Computed values

According to revTPSS, Ba2YbReO6 in Fm-3m has a density of states within about 0.4 eV of the Fermi energy of 0.510 states/eV per atom.
At the r2SCAN+rVV10 level, Re substituting for Mo (site 1 of 2) in TaW4Mo3 in Pmmm (1 in 12) shows a density of states within about 0.4 eV of the Fermi energy of 0.423 states/eV per atom.
At the WC level, H_{i}× in Cr3B2 in P4/mbm (30-atom cell) shows a density of states within about 0.4 eV of the Fermi energy of 0.772 states/eV per atom.
At the DFT (r2SCAN) level, In5P2AsNSb in Cm shows a density of states within about 0.4 eV of the Fermi energy of 0.056 states/eV per atom and an E_mix (ref. In5P2As2Sb and In5P2N2Sb, both Cm) of 15.90 meV/atom.
At the r2SCAN+SOC level, La2Pd6Zn in P-3m1 shows a density of states within about 0.4 eV of the Fermi energy of 0.239 states/eV per atom.
At the MS-PBEl level, WC-type ruthenium monoboride shows a density of states within about 0.4 eV of the Fermi energy of 0.279 states/eV per atom.
At the DFT-PBEsol level, Cl_{Se} (next to 3 Cr and 1 Cu) in SnCuCr4Se8 in I-4m2 (1 in 16) shows a density of states within about 0.4 eV of the Fermi energy of 0.267 states/eV per atom, a spin polarisation in the vicinity of the Fermi level of 44.67 %, a total spin moment ms of the cell of 23.58 Bohr magnetons and a maximum site-projected spin moment of 2.955 Bohr magnetons.
At the DFT (r2SCAN) level, CrGeAl2 in I4/mmm (+1.8% shear strain between [100] and [001]) shows a density of states within about 0.4 eV of the Fermi energy of 0.387 states/eV per atom and a maximum site-projected spin moment of 2.605 Bohr magnetons.